Computed values

## Cs₆AlAs₃ [P2₁/m]
r²SCAN+rVV10 results
conventional cell volume (Z = 2): 750.2 Å³

## Al₂GaP₃ [R3]
optB88-vdW results
unit cell volume (hexagonal axes): 752.1 Å³
number of atoms in the cell: 36
volume per atom: 20.89 Å³

## NaTi₂BiO₆ [R3]
r2SCAN meta-GGA results
cell volume V (hexagonal axes, 30 atoms): 352.5 Å³

## InSb₂Te₄ [R3̄m]
r²SCAN+rVV10 results
volume of the unit cell (hexagonal axes, Z = 3): 666.5 Å³

## Sb₈Te [C2/m]
r²SCAN+rVV10 results
unit cell volume (36 atoms): 1126 Å³

## hcp Al [P63/mmc]
DFT (PBE) results
cell volume (2 atoms): 33.25 Å³

## tetragonal BaO2 [I4/mmm]
r²SCAN+rVV10 results
volume of the unit cell: 100.4 Å³
number of atoms in the cell: 6

## Th₂CrSnN₂As₂ [P4̄m2]
DFT (PBEsol) results
unit cell volume (Z = 1): 152.8 Å³